Simulation summary

LiP in P2<sub>1</sub>/c, 300 K
functional: r2SCAN meta-GGA
phonon frequency below which 50% of the heat is carried: 68 1/cm
phonon frequency below which 90% of the heat is carried: 151 1/cm

CsPdF<sub>3</sub> in Pm-3m, 300 K
functional: r2SCAN meta-GGA
phonon frequency below which 50% of the heat is carried: 78 1/cm
phonon frequency below which 90% of the heat is carried: 174 1/cm

AgGa5Se8 in P-42m, at 600 K
functional: r²SCAN+rVV10
phonon frequency below which 50% of the heat is carried: 35 1/cm
phonon frequency below which 90% of the heat is carried: 89 1/cm

Zn2Mo3O8 in P63mc, at 600 K
functional: r²SCAN+U
phonon frequency below which 50% of the heat is carried: 70 1/cm
phonon frequency below which 90% of the heat is carried: 135 1/cm

α-Y<sub>2</sub>Si<sub>2</sub>O<sub>7</sub> in P-1, 600 K
functional: r2SCAN meta-GGA
phonon frequency below which 50% of the heat is carried: 80 1/cm
phonon frequency below which 90% of the heat is carried: 320 1/cm

MgNi<sub>4</sub>O<sub>8</sub> in R-3m, 300 K
functional: r²SCAN+U
phonon frequency below which 50% of the heat is carried: 115 1/cm
phonon frequency below which 90% of the heat is carried: 243 1/cm

CaLa<sub>2</sub>Te<sub>4</sub> in I-42d, 300 K
functional: r²SCAN+rVV10
phonon frequency below which 50% of the heat is carried: 40 1/cm
phonon frequency below which 90% of the heat is carried: 108 1/cm

ordered Mg<sub>0.25</sub>Zn<sub>0.75</sub>S in I-42m, 300 K
functional: r2SCAN meta-GGA
phonon frequency below which 50% of the heat is carried: 47 1/cm
phonon frequency below which 90% of the heat is carried: 81 1/cm

Hg2SnSe4 in I-4, at 300 K
functional: r²SCAN+rVV10
phonon frequency below which 50% of the heat is carried: 21 1/cm
phonon frequency below which 90% of the heat is carried: 44 1/cm

Sr2GaSbSe5 in Cmc21, at 600 K
functional: r²SCAN+rVV10
phonon frequency below which 50% of the heat is carried: 34 1/cm
phonon frequency below which 90% of the heat is carried: 111 1/cm

Ag<sub>2</sub>NiPdO<sub>4</sub> in P2/m, 600 K
functional: r²SCAN+U
phonon frequency below which 50% of the heat is carried: 101 1/cm
phonon frequency below which 90% of the heat is carried: 230 1/cm

Ba<sub>5</sub>B<sub>4</sub>O<sub>10</sub>F<sub>2</sub> in C2/c, 300 K
functional: r2SCAN meta-GGA
phonon frequency below which 50% of the heat is carried: 37 1/cm